## monoclinic MgZnHfO4 (space group Cm, no. 8)
r²SCAN results
unit cell volume: 179.0 Å³
number of formula units Z: 2

## Li3Ta3Se4S2 (space group R3m)
r²SCAN results
unit cell volume (hexagonal axes, Z = 3): 619.9 Å³

## monoclinic Sr2MgHg3 (space group Cm, no. 8)
DFT-LDA results
unit cell volume: 303.1 Å³
number of atoms in the cell: 12

## BaPtSb (space group P63/mmc)
r²SCAN+rVV10 results
unit cell volume: 176.2 Å³
number of formula units Z: 2

## B2 TmAu
r²SCAN+D4 results
unit cell volume: 43.24 Å³
number of atoms in the cell: 2

## triclinic MoSn15Ge8Si7Sb (space group P1, no. 1)
r²SCAN results
unit cell volume (32 atoms): 906.2 Å³
volume per atom: 28.32 Å³

## tetragonal Cr7Ga (space group I4/mmm, no. 139)
r²SCAN results
remark: doubtful
unit cell volume: 211.2 Å³
number of atoms in the cell: 16

## CdHg3S3Se (space group R3m)
r²SCAN results
unit cell volume (hexagonal axes): 641.3 Å³
number of atoms in the cell: 24

## Mg2Ir5ZnB2 (space group P4/mbm)
r²SCAN results
unit cell volume: 257.4 Å³
number of formula units Z: 2

## monoclinic Ca2Cd3Se4Te (space group Cm, no. 8)
GGA-PBEsol results
unit cell volume: 492.9 Å³
number of atoms in the cell: 20

## orthorhombic WGeO4 (space group Pnna, no. 52)
PET-MAD-S 1.6 (machine-learned potential) results
unit cell volume: 313.9 Å³
number of formula units Z: 4
volume per atom: 13.08 Å³

## orthorhombic CdHg4Se3STe (space group C222_1, no. 20)
Stillinger-Weber (force field) results
unit cell volume: 1137 Å³
number of formula units Z: 4

## tetragonal Mg2SnGeAs4 (space group I-4, no. 82)
PET-MAD-S 1.6 (machine-learned potential) results
unit cell volume: 420.4 Å³
number of formula units Z: 2

## anti-PbO-type CoSe
r²SCAN+rVV10 results
unit cell volume: 73.52 Å³
number of atoms in the cell: 4

## trigonal GeC (space group P-3, no. 147)
r²SCAN+rVV10 results
unit cell volume: 1199 Å³
number of formula units Z: 36

## LiAlSe2 (space group I-42d)
PET-OMat-S (machine-learned potential) results
unit cell volume (16 atoms): 379.3 Å³

## r-BN
r²SCAN results
unit cell volume (hexagonal axes, Z = 3): 55.74 Å³

## tetragonal Ti2Pt2In (space group P4/mbm, no. 127)
PET-OMat-S (machine-learned potential) results
unit cell volume (Z = 2): 173.6 Å³
volume per atom: 17.36 Å³

## orthorhombic K2PdF3Br (space group Amm2, no. 38)
vdW-DF-cx results
unit cell volume: 282.8 Å³
number of formula units Z: 2

## Hf4CdAlC2 (space group P-6m2)
MACE-MPA-0 (machine-learned potential) results
unit cell volume (8 atoms): 137.1 Å³

## brannerite-type MgV2O6
revPBE results
remark: it relaxed far from the starting structure
unit cell volume: 322.4 Å³
number of atoms in the cell: 18
volume per atom: 17.91 Å³

## cubic BaSrIn (space group F-43m, no. 216)
rev-vdW-DF2 results
unit cell volume (12 atoms): 559.6 Å³
volume per atom: 46.63 Å³

## CoAuAgSn2 (space group P3m1)
GGA-PBEsol results
unit cell volume (5 atoms): 93.01 Å³

## tetragonal FeNiPdPt (space group P4_2/mmc, no. 131)
r²SCAN results
unit cell volume: 107.1 Å³
number of formula units Z: 2
volume per atom: 13.39 Å³